magnesium metaphosphate (#121)
functional: r²SCAN
unit-cell volume: 703.1 Å³
number of formula units Z: 4

SnPt2La2 (#10)
functional: PBEsol
volume of the unit cell: 121.8 Å³
number of formula units Z: 1
volume per atom: 24.35 Å³

Sn2Pd2TiZr (#115)
functional: PBEsol
volume of the conventional unit cell: 120.5 Å³
number of formula units Z: 1
volume per atom: 20.08 Å³

AgCa (#123)
functional: PBE
volume of the conventional unit cell (Z = 1): 51.59 Å³
volume per atom: 25.79 Å³

Ti2YGe4 (#71)
functional: PET-OMAD-S (machine-learned potential)
unit cell volume: 249.7 Å³
number of atoms in the cell: 14

NeSrTa2O6 (#123)
functional: HSE06
unit cell volume: 123.5 Å³
number of atoms in the cell: 10

MnFeCoSi (F-43m)
functional: PET-OMat-S (machine-learned potential)
volume of the unit cell: 175.5 Å³
number of atoms in the cell: 16

dhcp gold
functional: PET-MAD-S 1.6 (machine-learned potential)
unit cell volume: 71.37 Å³
number of atoms in the cell: 4

TiTc2Bi (Fm-3m)
functional: r²SCAN
volume of the conventional unit cell: 263.8 Å³
number of formula units Z: 4

Al5AuSi4 (#51)
functional: r²SCAN
cell volume: 388.4 Å³
number of atoms in the cell: 20

Pd2Nb (#71)
functional: PBEsol
conventional cell volume: 91.52 Å³
number of atoms in the cell: 6

AgC2Sb (#2)
functional: r2SCAN+rVV10
unit cell volume: 1211 Å³
number of formula units Z: 18

KYCd2Cl8 (Cm)
functional: PET-OMAD-S+D3(BJ) (machine-learned potential)
unit cell volume (Z = 2): 619.4 Å³
volume per atom: 25.81 Å³

ordered MgTe0.2Se0.8 (#160)
functional: HSE06+D3
volume of the conventional unit cell (hexagonal axes): 612.0 Å³
number of atoms in the cell: 30

Cu2SiSTeSe (#4)
functional: LDA
volume of the unit cell (Z = 2): 243.5 Å³

Ag2AsPS4 (#1)
functional: r2SCAN+rVV10
unit cell volume (Z = 1): 182.3 Å³